DFT results

Q: What does LDA give for zinc-blende germanium carbide (F$\bar{4}$3m)?
A: The conventional cell volume is 94.75 Å³, the number of formula units Z is 4 and the volume per atom is 11.84 Å³.

Task: estimate the r2SCAN result for Ca3Ag4Si3 (Cm).
Answer: volume of the conventional unit cell (40 atoms) 866.8 Å³

Task: estimate the LDA result for Mo$_2$CuRh (P4/mmm).
Answer: cell volume V (Z = 1) 54.28 Å³

Task: estimate the rev-vdW-DF2 result for Y$_4$Bi$_3$Te (I4/mmm).
Answer: unit-cell volume (Z = 2) 488.2 Å³